Computed values

Crystal & Space group & Functional & Result \\
\hline
La$_2$Si$_3$O$_9$ & P6$_3$/m & DFT (r2SCAN) & position of the hole polaron level relative to the valence band edge 2.06 eV; self-trapping energy E$_{ST}$ of a hole 0.76 eV; O-centered hole polaron level depth 2.06 eV \\
Sn$_2$AlLiF$_{12}$ & P-31c & DFT (r2SCAN) & position of the hole polaron level relative to the valence band edge 3.74 eV; self-trapping energy E$_{ST}$ of a hole 1.55 eV; energy barrier for small-polaron hopping of holes 0.04 eV \\
monoclinic TaBiBa$_2$O$_6$ & - & DFT (r2SCAN) & position of the hole polaron level relative to the valence band edge 1.21 eV; self-trapping energy E$_{ST}$ of a hole 0.337 eV \\